rhombohedral Al₂NP (R3m); DFT-PBE; unit cell volume (hexagonal axes): 185.3 Å³; number of formula units Z: 3; volume per atom: 15.44 Å³
orthorhombic Fe₃Pt₂Ni₃ (Pmmm); PET-OMat-S (machine-learned potential); cell volume V: 100.0 Å³; number of formula units Z: 1
hexagonal SnPo (P6₃/mmc); r2SCAN+rVV10; conventional cell volume: 137.0 Å³; number of formula units Z: 2
Mg3CdZn2O6 (P3m1); PET-OMat-S+D3(BJ) (machine-learned potential); unit-cell volume (Z = 1): 122.2 Å³
InHf6N4 (R-3m); DFT-PBEsol; volume of the unit cell (hexagonal axes, Z = 3): 469.3 Å³; volume per atom: 14.22 Å³
trigonal Cu₄Ge₂HI₄Br (P3m1); HSE06+D3; unit-cell volume (Z = 1): 293.4 Å³
orthorhombic NaLiAg₂Te₂ (Pmc2₁); r2SCAN+rVV10; cell volume: 282.7 Å³; number of atoms in the cell: 12; volume per atom: 23.56 Å³
trigonal ZrSi₄C₅ (P3m1); SCAN+rVV10; cell volume V (Z = 1): 114.0 Å³